First-principles data

## GaAl3N4 [Pm]
AFQMC on the volume (against r²SCAN) results
auxiliary-field quantum Monte Carlo correction to the volume: 1.0 %

## Cs₂Tb₆N₂Te₇ [C2/m]
r²SCAN+rVV10 results
bulk elastic modulus: 37 GPa